When Ga3 Gd1 Ni2 (P6/mmm, no. 191) is calculated with r2SCAN, the 5d-projected local density of states at the Fermi level per eV per gadolinium atom is 0.57, the 4f-projected local density of states at the Fermi level per eV per gadolinium atom is 0.038, the 3d-projected local density of states at the Fermi level per eV per nickel atom is 0.59, the 4s-projected local density of states at the Fermi level per eV per gallium atom is 0.023 and the 4p-projected local density of states at the Fermi level per eV per gallium atom is 0.30.
When Br2 Cl4 Pd1 Se2 (P-1, no. 2) is calculated with HSE06+D3, the lowest q = 0 optical phonon frequency ν_opt (minus sign if imaginary) is 34.05 1/cm.
We ran r2SCAN on Au1 Nb2 Pt1 (Cmmm, no. 65) and found that its zz component of the Nb electric-field-gradient tensor in its principal axis system is 3.03 ×10²¹ V/m², its (V_xx − V_yy)/V_zz at the Nb site is 0.05, its Nb quadrupolar coupling constant C_Q (absolute value) is 23.4 MHz and its highest zero-field quadrupole resonance frequency of the Nb nuclei is 3.91 MHz.
When Ga9 La10 Mg1 O30 (P-1, no. 2) is calculated with r2SCAN, the average Bader charge of La is 2.15 e, the average Bader charge of Mg is 1.75 e, the average Bader charge of Ga is 2.00 e and the average Bader charge of O is -1.38 e.
We ran HSE06 on an iron interstitial defect (Fe_i) in tetragonal PbTiO3 (remark: further charges may be stable) and found that its ZPL energy for electron capture by the +3 charge state is 1.76 eV, its Franck–Condon relaxation energy on electron trapping by the +3 charge state is 0.77 eV, its mean phonon energy ħω for electron capture at q = +3 is 72 meV, its lower bound on the HR factor for electron capture at charge +3 is 10.7, its classical barrier for electron capture by multiphonon emission at a center of charge +3 is 0.32 eV and its vertical emission energy for radiative electron capture by the +3 state is 0.99 eV.
We ran r2SCAN on the (001) surface of Ni7PtSi8 (P-1) (ending in Ni4Si4 over Ni3PtSi4) and found that its surface energy σ is 1.97 J/m².
When Ni1 Rh5 Zn6 (Immm, no. 71) is calculated with r2SCAN, the volume per atom is 13.1 Å3/atom.
We ran r2SCAN on YAu2Zn2Ga (P-3m1) and found that its width of the hyperbolic frequency range is 0.00 eV and its mean imaginary dielectric constant ε₂ due to interband transitions at wavelengths of 800 to 2500 nm is 55.